DFT results

Within DFT (r2SCAN), La5Sn3As in P63/mcm is found to have a solar absorptivity of the opaque material of 54 %, a visible transmittance T_vis at a film thickness of 10 nm of 28 %, a hyperbolic bandwidth of 0.00 eV and a mean interband ε″ (800–2500 nm) of 22. orthorhombic CuInPoSe in I2_12_12_1 was studied in r²SCAN+rVV10, where its solar absorptivity of the opaque material equals 65 %, its visible transmittance T_vis at a film thickness of 10 nm equals 47 %, its hyperbolic bandwidth equals 0.00 eV and its mean interband ε″ (800–2500 nm) equals 6.2. Within DFT (r2SCAN), cubic Ra2AmOsO6 in Fm-3m is found to have a solar absorptivity of the opaque material of 81 %, a visible transmittance T_vis at a film thickness of 10 nm of 87 % and a mean interband ε″ (800–2500 nm) of 4.3. cubic LiLuPtPb in F-43m was studied in DFT (r2SCAN), where its solar absorptivity of the opaque material equals 51 %, its visible transmittance T_vis at a film thickness of 10 nm equals 18 % and its mean interband ε″ (800–2500 nm) equals 12. Within DFT (r2SCAN), orthorhombic ErAsSe in Pnma is found to have a solar absorptivity of the opaque material of 55 %, a visible transmittance T_vis at a film thickness of 10 nm of 36 %, a hyperbolic bandwidth of 0.00 eV and a mean interband ε″ (800–2500 nm) of 21. Within r²SCAN+rVV10, tetragonal Ba2SrBi2 in P4/mbm is found to have a solar absorptivity of the opaque material of 65 %, a visible transmittance T_vis at a film thickness of 10 nm of 38 %, a hyperbolic bandwidth of 0.00 eV and a mean interband ε″ (800–2500 nm) of 5.9. Within DFT (r2SCAN), orthorhombic Cu2GeSeS2 in Imm2 is found to have a solar absorptivity of the opaque material of 69 %, a visible transmittance T_vis at a film thickness of 10 nm of 54 %, a hyperbolic bandwidth of 0.00 eV and a mean interband ε″ (800–2500 nm) of 4.6.